Computed values

Sc-Mg-Rh compound ScMg2Rh3 in P-3m1 by r2SCAN meta-GGA → magnetic moment 0.00 μB per formula unit
Lu2HfO4I2 in I4/mmm by r²SCAN+rVV10 → magnetic moment 0.00 μB per formula unit
Y2O2(O2) in P-3m1 by r²SCANh → magnetic moment 0.00 μB per formula unit
Co2S3 in R-3c by DFT (PBE) → magnetic moment 0.00 μB per formula unit
YCI in C2/m by r²SCAN+D4 → magnetic moment 0.00 μB per formula unit
molybdenum phosphide Mo5P3 in I4/mcm by r²SCAN+rVV10 → magnetic moment 0.00 μB per formula unit
TaWO5(ClO2) in P-1 by r2SCAN meta-GGA → magnetic moment 0.00 μB per formula unit
Eu2Pt2O7 pyrochlore by r2SCAN meta-GGA → magnetic moment 12.00 μB per formula unit